Calculated properties

According to DFT-r2SCAN, Mg3InGaO6 in R3m has an average phonon frequency of the Mg atoms of 353 cm^-1, an average phonon frequency of the In atoms of 172 cm^-1, an average phonon frequency of the Ga atoms of 254 cm^-1 and an average phonon frequency of the O atoms of 452 cm^-1.

At the DFT-r2SCAN level, Ti5Si3C in P63/mcm shows an atomic volume of 14 Å^3/atom.